When CrF$_{6}$NaTl$_{2}$ [Fm-3m] is calculated with r2SCAN+U, the mean on site force constant (Na) is 59 N/m, the mean on site force constant (Tl) is 35 N/m, the mean on site force constant (Cr) is 441 N/m and the mean on site force constant (F) is 100 N/m.
When β-GaNaO$_{2}$ is calculated with r2SCAN, the mean on site force constant (Na) is 66 N/m, the mean on site force constant (Ga) is 378 N/m and the mean on site force constant (O) is 232 N/m.
When ZnSnAsP [I212121] is calculated with r2SCAN, the mean on site force constant (Zn) is 103 N/m, the mean on site force constant (Sn) is 177 N/m, the mean on site force constant (As) is 161 N/m and the mean on site force constant (P) is 164 N/m.
We ran r2SCAN on F$_{15}$Hf$_{3}$In [R-3c] and found that its mean on site force constant (In) is 338 N/m, its mean on site force constant (Hf) is 435 N/m and its mean on site force constant (F) is 141 N/m.